NiAs-type nickel bismuthide
functional: SevenNet-l3i5 (machine-learned potential)
cell volume (4 atoms): 79.04 Å³

Cd$_{3}$ZnTe$_{4}$ in #121
functional: r2SCAN+rVV10
cell volume: 525.3 Å³
number of formula units Z: 2

CaZrSb$_{2}$ in #166
functional: SevenNet-0 (machine-learned potential)
unit cell volume (hexagonal axes): 342.8 Å³
number of atoms in the cell: 12
volume per atom: 28.56 Å³

InAlO3 in P63/mmc
functional: GGA-PBEsol
conventional cell volume (Z = 2): 108.8 Å³

LiLuO2 in I41/amd
functional: GGA-PBEsol
conventional cell volume (16 atoms): 187.8 Å³

MgHfAs in Fmmm
functional: HSE
unit cell volume (24 atoms): 483.9 Å³

KLiBeF$_{4}$ in #173
functional: r2SCAN+rVV10
unit-cell volume: 183.8 Å³
number of formula units Z: 2
volume per atom: 13.13 Å³

Co$_{3}$NiSi$_{8}$ in #221
functional: vdW-DF-C09
unit cell volume: 153.9 Å³
number of formula units Z: 1
volume per atom: 12.82 Å³

Zn2CdHgS4 in P-42m
functional: GGA-PBE
unit cell volume: 184.8 Å³
number of atoms in the cell: 8
volume per atom: 23.11 Å³

CoNb$_{4}$Se$_{8}$ in #194
functional: r²SCAN
volume of the conventional unit cell: 531.7 Å³
number of formula units Z: 2

HfMnNiZn2Ge4 in P3m1
functional: r²SCAN
cell volume V: 1301 Å³
number of atoms in the cell: 72

SiGe$_{2}$C in #187
functional: PET-OMAD-S (machine-learned potential)
unit cell volume (Z = 2): 123.5 Å³
volume per atom: 15.44 Å³

TaFeRh$_{6}$ in #123
functional: GGA-PBEsol
cell volume: 110.7 Å³
number of atoms in the cell: 8

NbPS in Immm
functional: CHGNet 0.3.0 (machine-learned potential)
conventional cell volume: 198.1 Å³
number of formula units Z: 4

FeNi5Pt in Imm2
functional: SevenNet-0 (machine-learned potential)
conventional cell volume: 164.1 Å³
number of atoms in the cell: 14

Mg$_{2}$RhAlIn$_{2}$ in #12
functional: PET-MAD-S 1.6 (machine-learned potential)
conventional cell volume: 233.0 Å³
number of formula units Z: 2